Calculations on Zr2TaNb5O12 (P1) with HSE06 yield a volume of the conventional unit cell of 278.3 Å³, a number of formula units Z of 1 and a volume per atom of 13.92 Å³.

Calculations on Al$_{4}$Pt$_{5}$Cu$_{3}$Ru$_{2}$ (#38) with PBEsol yield a unit-cell volume of 390.1 Å³, a number of atoms in the cell of 28 and a volume per atom of 13.93 Å³.

Calculations on Mo$_{2}$Ta$_{2}$CN$_{3}$ (#156) with PET-MAD-S 1.6 (machine-learned potential) yield a volume of the unit cell (8 atoms) of 85.06 Å³.

Calculations on rock-salt strontium monoselenide (#225) with PBEsol yield a unit cell volume (8 atoms) of 238.8 Å³ and a volume per atom of 29.85 Å³.

Calculations on Heusler SnCuNi$_{2}$ with PET-OMat-S (machine-learned potential) yield a unit cell volume of 212.8 Å³ and a number of atoms in the cell of 16.

With MACE-MPA-0 (machine-learned potential), we obtain for AlTlPAs (#156) a unit-cell volume of 203.7 Å³ and a number of formula units Z of 2.

With SCAN, we obtain for KBa2VMo2O9 (P-3m1) a unit-cell volume of 188.7 Å³ and a number of formula units Z of 1.

Calculations on Zn$_{6}$Te$_{3}$S$_{2}$Se (#115) with PET-OMAD-S (machine-learned potential) yield a volume of the conventional unit cell of 287.4 Å³ and a number of atoms in the cell of 12.

With PBEsol, we obtain for AlScInN$_{3}$ (#12) a volume of the conventional unit cell of 256.9 Å³ and a number of atoms in the cell of 24.

With r²SCAN, we obtain for B$_{2}$O$_{3}$ (diboron trioxide) (#199) a unit cell volume of 2629 Å³, a number of formula units Z of 12 and a volume per atom of 43.82 Å³.

Calculations on Janus PtSSe with PBE+D3(BJ) yield a unit cell volume (3 atoms) of 55.10 Å³.

With r2SCANh, we obtain for RhLiNa$_{2}$H$_{6}$ (#164) a volume of the unit cell of 114.0 Å³ and a number of atoms in the cell of 10.

With r2SCAN, at 300 K with vibrations, we obtain for zinc-blende ZnS a volume of the conventional unit cell of 157.9 Å³ and a number of formula units Z of 4.

With PBEsol, we obtain for PdV (#51) a unit cell volume of 54.56 Å³ and a number of formula units Z of 2.

With PBE, we obtain for GeSi3O8 (C2) a conventional cell volume of 349.7 Å³ and a number of formula units Z of 2.

Calculations on HfGeSi2O8 (Pmmm) with PET-OMat-S (machine-learned potential) yield a unit cell volume (12 atoms) of 117.2 Å³ and a volume per atom of 9.764 Å³.